Calculated properties

DFT (r2SCAN) predicts that RhCoSrGe2 (space group I-4m2) has a Sr 4d PDOS at EF (states/eV/Sr atom) of 0.19, a Co 3d PDOS at EF (states/eV/Co atom) of 0.46, a Rh 4d PDOS at EF (states/eV/Rh atom) of 0.24, a Ge 4s PDOS at EF (states/eV/Ge atom) of 0.028 and a Ge 4p PDOS at EF (states/eV/Ge atom) of 0.19.

r2SCAN+U predicts that SnNiMgO4 (space group Imma) has a modulus of rigidity (G) of 69.2 GPa, an elastic modulus of 181 GPa, a negative ratio of transverse to axial strain of 0.31, a ρ of 5.49 g/cm3, a bulk modulus B of 158 GPa and a universal elastic anisotropy index of 0.60.

DFT (r2SCAN) gives the La 3d core level of NbTiLaO6 (space group C2) (reference: fcc lanthanum, in space group 225) an initial-state contribution to the core-level shift of -3.29 eV.

r2SCAN + SOC gives mobile holes (h⁺) in Ga2TeS4 (space group I4/m) a S (300 K, doping 1e+18 cm⁻³) of 554 μV/K, a S (300 K, doping 1e+19 cm⁻³) of 357 μV/K, a S (300 K, doping 1e+20 cm⁻³) of 173 μV/K and a S (300 K, doping 1e+21 cm⁻³) of 69 μV/K.

r2SCAN with HSE06 band edges gives antisite Zr on the Mg sublattice in ZrMgN2 (space group I4_1/amd) (in the growth limit that most favours this defect) (remark: further charges may be stable; Its formation energy is below zero at every Fermi level, so either the crystal takes up this defect in bulk, or a competing phase that would limit it isn't listed) a defect formation energy at mid-gap of -1.91 eV.

DFT (r2SCAN) gives In in place of Ge or Si at the interface of Si0.5Ge0.5 on Si(111) (1.95×10¹⁴ per cm²) (remark: the alloy is an ordered stand-in) an energy change on moving the impurity from bulk silicon to the interface of -0.23 eV, an E(solute at interface) − E(solute in bulk Si0.5Ge0.5) of 0.04 eV and an E(impurity in Si0.5Ge0.5) − E(impurity in Si) of -0.27 eV.

DFT (r2SCAN) gives Sr2Ir3ZnGa4 (space group P-4m2) a single-crystal elastic constant C11 of 151 GPa, a single-crystal elastic constant C12 of 65.3 GPa, a single-crystal elastic constant C13 of 96.7 GPa, a single-crystal elastic constant C33 of 154 GPa, a single-crystal elastic constant C44 of 36.8 GPa and a single-crystal elastic constant C66 of 21.2 GPa.

r2SCAN+rVV10 predicts that Ba4As2O (space group I4mm) has a hull distance of 0.0 meV atom⁻¹, a cohesive energy (E_coh) of 4.36 eV atom⁻¹ and a ρ of 5.22 g/cm3.